Calculated properties

Y2MgHfO6 in P21/c, (111) surface, ending in O over 2 O, O and O by DFT-r2SCAN => energy of filled surface states above the top of the valence band 0.56 eV, energy separation of unfilled surface states below the conduction-band bottom 0.39 eV, mean tensile surface stress (τ_11 + τ_22)/2 0.9 N/m
La2Cu2O5(110) surface in Pbam, terminated by a half-occupied layer of O over La by DFT-r2SCAN => energy of filled surface states above the top of the valence band 0.14 eV, energy separation of unfilled surface states below the conduction-band bottom 0.43 eV, mean tensile surface stress (τ_11 + τ_22)/2 -0.9 N/m
La2Zr2O7(100) surface in Cmc2_1, terminated by La2Zr2O7 over La2Zr2O7 by DFT-r2SCAN => energy of filled surface states above the top of the valence band 0.29 eV, mean tensile surface stress (τ_11 + τ_22)/2 1.2 N/m
brownmillerite Sr2MnGaO5(110) surface, terminated by a half-occupied layer of Mn over SrO by r²SCAN+U => energy of filled surface states above the top of the valence band 0.41 eV, mean tensile surface stress (τ_11 + τ_22)/2 0.0 N/m
GdAlO3(10-14) surface in R-3c, terminated by O over GdAlO by DFT-r2SCAN => energy of filled surface states above the top of the valence band 0.41 eV, mean tensile surface stress (τ_11 + τ_22)/2 2.3 N/m
LaP3O9(110) surface in C222_1, terminated by LaO over 2 O by DFT-r2SCAN => energy of filled surface states above the top of the valence band 0.54 eV, energy separation of unfilled surface states below the conduction-band bottom 0.57 eV, mean tensile surface stress (τ_11 + τ_22)/2 0.5 N/m
Ca10(PO4)6Te(01-11) surface in P-3, terminated by O over Ca and O by DFT-r2SCAN => energy of filled surface states above the top of the valence band 0.46 eV, energy separation of unfilled surface states below the conduction-band bottom 0.82 eV, mean tensile surface stress (τ_11 + τ_22)/2 -0.7 N/m
Ca6GaN5 in P63/mcm, (10-11) surface, ending in CaN over Ca by DFT-r2SCAN => energy of filled surface states above the top of the valence band 0.69 eV, energy separation of unfilled surface states below the conduction-band bottom 0.29 eV, mean tensile surface stress (τ_11 + τ_22)/2 -0.9 N/m
Aurivillius-phase SrBi2Nb2O9(100) surface in Cmc2_1, terminated by a half-occupied layer of O over Bi by DFT-r2SCAN => energy of filled surface states above the top of the valence band 0.17 eV, mean tensile surface stress (τ_11 + τ_22)/2 -0.7 N/m
gamma-Si3N4 in Fd-3m, (100) surface, ending in half a plane of Si over Si2N4 by DFT-r2SCAN => energy of filled surface states above the top of the valence band 0.54 eV, energy separation of unfilled surface states below the conduction-band bottom 3.14 eV, mean tensile surface stress (τ_11 + τ_22)/2 0.9 N/m
cubic ThO2(110) surface, terminated by ThO2 over ThO2 by DFT-r2SCAN => energy of filled surface states above the top of the valence band 0.39 eV, energy separation of unfilled surface states below the conduction-band bottom 0.82 eV, mean tensile surface stress (τ_11 + τ_22)/2 1.4 N/m
YCo(CN)6(10-10) surface in P6_3/mmc, terminated by 2 N over Y by DFT-r2SCAN => energy of filled surface states above the top of the valence band 0.52 eV, energy separation of unfilled surface states below the conduction-band bottom 0.90 eV, mean tensile surface stress (τ_11 + τ_22)/2 0.0 N/m
CaH4As2O8 in P-1, (010) surface, ending in half a plane of H over H and O by DFT-r2SCAN => energy of filled surface states above the top of the valence band 0.39 eV, mean tensile surface stress (τ_11 + τ_22)/2 0.6 N/m
Gd2Ti2O7(100) surface in Cmc2_1, terminated by Gd2Ti2O7 over Gd2Ti2O7 by DFT-r2SCAN => energy of filled surface states above the top of the valence band 0.12 eV, mean tensile surface stress (τ_11 + τ_22)/2 1.9 N/m
BaZr(BO3)2 in R-3c, (01-12) surface, ending in O over half a plane of Ba and B by DFT-r2SCAN => energy of filled surface states above the top of the valence band 0.60 eV, mean tensile surface stress (τ_11 + τ_22)/2 0.6 N/m
Mg3MoN4(110) surface in Pmn2_1, terminated by Mg over N and Mg by DFT-r2SCAN => energy of filled surface states above the top of the valence band 0.11 eV, mean tensile surface stress (τ_11 + τ_22)/2 -0.5 N/m